DFT results

Q: What does r2SCAN give for WFeNiIr (I4̄m2)?
A: The reflectance at a wavelength of 450 nm is 57 %, the reflectance at a wavelength of 550 nm is 59 %, the reflectance at a wavelength of 633 nm is 61 % and the reflectance at a wavelength of 650 nm is 61 %.

Task: estimate the r2SCAN result for IrSb2 (Pnnm).
Answer: reflectance at a wavelength of 450 nm 45 %, reflectance at a wavelength of 550 nm 40 %, reflectance at a wavelength of 633 nm 41 % and reflectance at a wavelength of 650 nm 41 %

Q: What does r2SCAN give for ordered Mg₀.₂Zn₀.₈Pt (P4/mmm)?
A: The reflectance at a wavelength of 450 nm is 52 %, the reflectance at a wavelength of 550 nm is 57 %, the reflectance at a wavelength of 633 nm is 60 % and the reflectance at a wavelength of 650 nm is 61 %.

Q: What does r2SCAN give for YPdAs₂ (I4/mmm)?
A: The reflectance at a wavelength of 450 nm is 50 %, the reflectance at a wavelength of 550 nm is 49 %, the reflectance at a wavelength of 633 nm is 54 % and the reflectance at a wavelength of 650 nm is 56 %.

Q: What does r2SCAN+rVV10 give for TiNiBi (Pmma)?
A: The reflectance at a wavelength of 450 nm is 57 %, the reflectance at a wavelength of 550 nm is 51 %, the reflectance at a wavelength of 633 nm is 54 % and the reflectance at a wavelength of 650 nm is 55 %.

Task: estimate the r2SCAN result for YAg₄Ga₂ (Cmmm).
Answer: reflectance at a wavelength of 450 nm 50 %, reflectance at a wavelength of 550 nm 67 %, reflectance at a wavelength of 633 nm 69 % and reflectance at a wavelength of 650 nm 69 %

Task: estimate the r2SCAN result for La₃AgIn₁₂ (P4/mmm).
Answer: reflectance at a wavelength of 450 nm 71 %, reflectance at a wavelength of 550 nm 73 %, reflectance at a wavelength of 633 nm 76 % and reflectance at a wavelength of 650 nm 76 %

Task: estimate the r2SCAN result for Sr₂IrZn₃Sn₄ (P4̄m2).
Answer: reflectance at a wavelength of 450 nm 51 %, reflectance at a wavelength of 550 nm 57 %, reflectance at a wavelength of 633 nm 54 % and reflectance at a wavelength of 650 nm 52 %

Task: estimate the r2SCAN result for TlRa2SbO6 (Fm-3m).
Answer: reflectance at a wavelength of 450 nm 14 %, reflectance at a wavelength of 550 nm 14 %, reflectance at a wavelength of 633 nm 15 % and reflectance at a wavelength of 650 nm 15 %

Q: What does r2SCAN give for SrPdAu2Ge (Imm2)?
A: The reflectance at a wavelength of 450 nm is 47 %, the reflectance at a wavelength of 550 nm is 57 %, the reflectance at a wavelength of 633 nm is 55 % and the reflectance at a wavelength of 650 nm is 54 %.

Q: What does r2SCAN give for Ca₂ZrPt₇P₃ (I4̄m2)?
A: The reflectance at a wavelength of 450 nm is 46 %, the reflectance at a wavelength of 550 nm is 51 %, the reflectance at a wavelength of 633 nm is 52 % and the reflectance at a wavelength of 650 nm is 53 %.

Task: estimate the r2SCAN result for Y₂Ni₄CuGe₃ (P4̄m2).
Answer: reflectance at a wavelength of 450 nm 40 %, reflectance at a wavelength of 550 nm 56 %, reflectance at a wavelength of 633 nm 57 % and reflectance at a wavelength of 650 nm 57 %